DFT results

Q: What does rMS-RPBEl give for Ag5Au2 (I4/mmm)?
A: The cell volume (Z = 2) is 240.7 Å³.

Task: estimate the DFT-PBEsol result for ordered InBr0.25Cl0.75 (Cm).
Answer: unit-cell volume (16 atoms) 452.4 Å³ and volume per atom 28.28 Å³

Task: estimate the MACE-MPA-0 (machine-learned potential) result for Ba2PbSnO6 (P4/mmm).
Answer: conventional cell volume (Z = 1) 155.9 Å³

Q: What does DFT-r2SCAN give for AgAu7 (Fm-3m)?
A: The unit-cell volume is 561.9 Å³ and the number of formula units Z is 4.

Q: What does DFT-r2SCAN give for Hg4S3Se (I4/mmm)?
A: The volume of the conventional unit cell (16 atoms) is 346.6 Å³.

Task: estimate the DFT-r2SCAN result for K2CoF6 (Fm-3m).
Answer: volume of the unit cell 541.0 Å³ and number of atoms in the cell 36

Task: estimate the DFT-r2SCAN result for CaHf2P3 (P-3m1).
Answer: cell volume V (Z = 1) 118.6 Å³

Task: estimate the DFT-r2SCAN result for NaAg2AlF6 (Fm-3m).
Answer: unit cell volume (Z = 4) 490.1 Å³

Task: estimate the DFT-PBEsol result for Gd2SeTe (R-3m).
Answer: unit-cell volume (hexagonal axes) 316.4 Å³ and number of atoms in the cell 12

Task: estimate the DFT-PBE result for Y2C2N4O (C2/c).
Answer: volume of the conventional unit cell (36 atoms) 433.6 Å³

Task: estimate the DFT-r2SCAN result for LaNi2B (P6_222).
Answer: unit cell volume (12 atoms) 172.7 Å³

Q: What does DFT-HSE06 give for Na2TlPO4 (I-42m)?
A: The conventional cell volume is 236.1 Å³, the number of atoms in the cell is 16 and the volume per atom is 14.76 Å³.